DFT-PBEsol gives LaLuV2O8 (lanthanum lutetium vanadium oxide) [I-4m2] a unit cell volume of 331.1 Å³ and a number of formula units Z of 2.